Computed values

At the r²SCAN+SOC level, holes in Tl2GeS3 (space group P-1, triclinic) shows a thermoelectric power (TEP) at 900 K with doping of 1e+18 per cubic centimetre of 716 μV K⁻¹, a thermoelectric power (TEP) at 900 K with doping of 1e+19 per cubic centimetre of 518 μV K⁻¹, a thermoelectric power (TEP) at 900 K with doping of 1e+20 per cubic centimetre of 322 μV K⁻¹ and a thermoelectric power (TEP) at 900 K with doping of 1e+21 per cubic centimetre of 138 μV K⁻¹. According to r²SCAN+SOC, electrons in Ba2Ca2Sb2O (space group I4/mmm, tetragonal) (remark: The undoped crystal's own electrons and holes change the coefficient by 10 μV/K or more up to 10¹⁸ per cm³ at 600 K and up to 10¹⁸ at 900 K, and the second set's often at heavier doping and lower temperature too. Those values hang on the gap, and on giving electrons and holes the same relaxation time. r2SCAN usually makes a gap too narrow. HSE06 gives these bands a gap of 0.72 eV) has a thermoelectric power (TEP) at 900 K with doping of 1e+18 per cubic centimetre of -196 μV K⁻¹, a thermoelectric power (TEP) at 900 K with doping of 1e+19 per cubic centimetre of -277 μV K⁻¹ and a thermoelectric power (TEP) at 900 K with doping of 1e+20 per cubic centimetre of -123 μV K⁻¹.